AlAuSe4Sn [I-4] by LDA → volume 25.0 Å³/atom